Calculated properties

formula	symmetry	method	result
tetragonal Eu$_3$Ta$_2$N$_6$	I4/mmm	r2SCAN meta-GGA	Fermi-level DOS projected onto Eu 5d orbitals (per eV per Eu atom) 0.056; Fermi-level DOS projected onto Eu 4f orbitals (per eV per Eu atom) 2.09; Fermi-level DOS projected onto Ta 5d orbitals (per eV per Ta atom) 0.055; Fermi-level DOS projected onto N 2p orbitals (per eV per N atom) 0.19
tetragonal Mg$_2$Co$_2$Ge	P4/mbm	r2SCAN meta-GGA	Fermi-level DOS projected onto Co 3d orbitals (per eV per Co atom) 1.40; Fermi-level DOS projected onto Ge 4s orbitals (per eV per Ge atom) 0.052; Fermi-level DOS projected onto Ge 4p orbitals (per eV per Ge atom) 0.42
orthorhombic Ba$_3$Rh$_2$Al$_3$	Pnma	r2SCAN meta-GGA	Fermi-level DOS projected onto Ba 5d orbitals (per eV per Ba atom) 0.54; Fermi-level DOS projected onto Rh 4d orbitals (per eV per Rh atom) 0.31; Fermi-level DOS projected onto Al 3p orbitals (per eV per Al atom) 0.45
Li4Au2InAl	P-4m2	r2SCAN meta-GGA	Fermi-level DOS projected onto Au 5d orbitals (per eV per Au atom) 0.089; Fermi-level DOS projected onto In 5s orbitals (per eV per In atom) 0.056; Fermi-level DOS projected onto In 5p orbitals (per eV per In atom) 0.78; Fermi-level DOS projected onto Al 3p orbitals (per eV per Al atom) 0.72
trigonal Zr$_6$C$_2$N	P$\bar{3}$1m	r2SCAN meta-GGA	Fermi-level DOS projected onto Zr 4d orbitals (per eV per Zr atom) 0.83; Fermi-level DOS projected onto C 2p orbitals (per eV per C atom) 0.14; Fermi-level DOS projected onto N 2p orbitals (per eV per N atom) 0.095
hexagonal La$_3$YBi$_5$	P6$_3$/mcm	r2SCAN+rVV10	Fermi-level DOS projected onto La 5d orbitals (per eV per La atom) 0.18; Fermi-level DOS projected onto La 4f orbitals (per eV per La atom) 0.086; Fermi-level DOS projected onto Y 4d orbitals (per eV per Y atom) 0.28; Fermi-level DOS projected onto Bi 6s orbitals (per eV per Bi atom) 0.012; Fermi-level DOS projected onto Bi 6p orbitals (per eV per Bi atom) 0.41
La5Pb3Se	P63/mcm	r2SCAN meta-GGA	Fermi-level DOS projected onto La 5d orbitals (per eV per La atom) 0.70; Fermi-level DOS projected onto La 4f orbitals (per eV per La atom) 0.049; Fermi-level DOS projected onto Pb 6s orbitals (per eV per Pb atom) 0.004; Fermi-level DOS projected onto Pb 6p orbitals (per eV per Pb atom) 0.082; Fermi-level DOS projected onto Se 4p orbitals (per eV per Se atom) 0.027
YMg14Mn	Amm2	r2SCAN meta-GGA	Fermi-level DOS projected onto Y 4d orbitals (per eV per Y atom) 1.56; Fermi-level DOS projected onto Mn 3d orbitals (per eV per Mn atom) 0.60
orthorhombic ScFeC	Cmmm	r2SCAN meta-GGA	Fermi-level DOS projected onto Sc 3d orbitals (per eV per Sc atom) 0.48; Fermi-level DOS projected onto Fe 3d orbitals (per eV per Fe atom) 0.62; Fermi-level DOS projected onto C 2p orbitals (per eV per C atom) 0.12
orthorhombic SrCa$_3$Ru$_2$O$_8$	Iba2	r2SCAN meta-GGA	Fermi-level DOS projected onto Sr 4d orbitals (per eV per Sr atom) 0.021; Fermi-level DOS projected onto Ca 3d orbitals (per eV per Ca atom) 0.022; Fermi-level DOS projected onto Ru 4d orbitals (per eV per Ru atom) 0.90; Fermi-level DOS projected onto O 2p orbitals (per eV per O atom) 0.090
orthorhombic Ba$_3$In$_2$Sn$_3$	Cmcm	r2SCAN meta-GGA	Fermi-level DOS projected onto Ba 5d orbitals (per eV per Ba atom) 0.26; Fermi-level DOS projected onto In 5s orbitals (per eV per In atom) 0.029; Fermi-level DOS projected onto In 5p orbitals (per eV per In atom) 0.11; Fermi-level DOS projected onto Sn 5s orbitals (per eV per Sn atom) 0.020; Fermi-level DOS projected onto Sn 5p orbitals (per eV per Sn atom) 0.18
La5CoSb2	Pbam	r2SCAN+rVV10	Fermi-level DOS projected onto La 5d orbitals (per eV per La atom) 0.84; Fermi-level DOS projected onto La 4f orbitals (per eV per La atom) 0.080; Fermi-level DOS projected onto Co 3d orbitals (per eV per Co atom) 0.35; Fermi-level DOS projected onto Sb 5s orbitals (per eV per Sb atom) 0.007; Fermi-level DOS projected onto Sb 5p orbitals (per eV per Sb atom) 0.13
hexagonal Zr$_6$FeAl$_2$	P$\bar{6}$2m	r2SCAN meta-GGA	Fermi-level DOS projected onto Zr 4d orbitals (per eV per Zr atom) 1.02; Fermi-level DOS projected onto Fe 3d orbitals (per eV per Fe atom) 0.68; Fermi-level DOS projected onto Al 3p orbitals (per eV per Al atom) 0.35
monoclinic Ba$_2$PtAu$_6$Zn	C2/m	r2SCAN meta-GGA	Fermi-level DOS projected onto Ba 5d orbitals (per eV per Ba atom) 0.48; Fermi-level DOS projected onto Pt 5d orbitals (per eV per Pt atom) 0.36; Fermi-level DOS projected onto Au 5d orbitals (per eV per Au atom) 0.087; Fermi-level DOS projected onto Zn 3d orbitals (per eV per Zn atom) 0.010
tetragonal IrZnIn$_4$	I4/mcm	r2SCAN meta-GGA	Fermi-level DOS projected onto Ir 5d orbitals (per eV per Ir atom) 0.42; Fermi-level DOS projected onto Zn 3d orbitals (per eV per Zn atom) 0.014; Fermi-level DOS projected onto In 5s orbitals (per eV per In atom) 0.11; Fermi-level DOS projected onto In 5p orbitals (per eV per In atom) 0.33
monoclinic Ca$_8$Pd$_2$Al	C2/m	r2SCAN meta-GGA	Fermi-level DOS projected onto Ca 3d orbitals (per eV per Ca atom) 0.44; Fermi-level DOS projected onto Pd 4d orbitals (per eV per Pd atom) 0.055; Fermi-level DOS projected onto Al 3p orbitals (per eV per Al atom) 0.98